{"formula": "Ti2Ni12P7", "sg": "P-6", "xc": "r2SCAN", "formation energy [eV per atom]": -0.7}